When the H interstitial in tetragonal tristrontium silicate (P4/ncc) is calculated with the study of a defect in DD-RSH-CAM (with r2SCAN's lattice and size correction), the DD-RSH-CAM donor ionization energy is 2.09 eV, the DD-RSH-CAM acceptor transition level of the defect relative to the valence band maximum is 5.29 eV, the distance of the deepest charge transition level from the closer band edge, calculated with DD-RSH-CAM is 2.09 eV and the H⁺ interstitial formation energy for EF at the top of the valence band (DD-RSH-CAM, chemical potential set by H2 gas) is -3.43 eV. When Ta-site Ti in monoclinic aluminum tantalate (C2/m) is calculated with the study of a defect in DD-RSH-CAM (with r2SCAN's lattice and size correction), the DD-RSH-CAM donor ionization energy is 5.65 eV, the DD-RSH-CAM acceptor transition level of the defect relative to the valence band maximum is 2.83 eV and the distance of the deepest charge transition level from the closer band edge, calculated with DD-RSH-CAM is 2.83 eV.